{"formula": "Al2Ge2Tb", "sg": "P-3m1", "xc": "r2SCAN", "remark": "4f moments left out", "magnetic moment [μB per formula unit]": 0.00}
{"formula": "Ba2CuB2O6", "sg": "R-3m", "xc": "PBEsol", "remark": "another spin order may be lower", "magnetic moment [μB per formula unit]": 1.00}
{"formula": "Cu3SbS3", "sg": "P212121", "xc": "r2SCAN", "net magnetic moment [μB/formula unit]": 0.00}
{"formula": "BaH7Ir2", "sg": "Cmmm", "xc": "PBEsol", "net magnetic moment [μB/formula unit]": 0.00}